First-principles data

crystal	symmetry	theory	result
NbBiSrBaO6	P222	DFT (r2SCAN)	electrons per atom (filled shells, Nb 4d) 2.6; band centre from the valence band top (filled shells, Nb 4d) -4.38 eV; electrons per atom (filled shells, O 2p) 5.1; band centre from the valence band top (filled shells, O 2p) -2.90 eV
Fe6NbGe6	P6/mmm	DFT (r2SCAN)	electrons per atom (filled shells, Ge 4p) 2.9; band centre from the Fermi level (filled shells, Ge 4p) -4.49 eV